First-principles data

Task: estimate the r²SCAN+rVV10 result for NaSbBr2Cl4 (P42/m).
Answer: average Bader volume of Na 9.6 Å3, average Bader volume of Sb 13.1 Å3, average Bader volume of Br 36.5 Å3 and average Bader volume of Cl 30.8 Å3

Task: estimate the r²SCAN+rVV10 result for ilmenite-type TlSbO3 (R-3).
Answer: average Bader volume of Tl 30.3 Å3, average Bader volume of Sb 9.2 Å3 and average Bader volume of O 15.0 Å3